Ag<sub>3</sub>AsO<sub>3</sub> (R3c), -0.75% biaxial strain in the (0001) plane; DFT-r2SCAN; directionally averaged hole effective mass (harmonic mean): 1.092 m₀; strain energy: 0.542 meV/atom; average of the two in-plane principal stresses (tension taken as positive): -0.682 GPa
PtMoO<sub>4</sub> (P2<sub>1</sub>2<sub>1</sub>2); PET-MAD-S 1.6 (machine-learned potential); average volume per atom: 11.1 Å^3/atom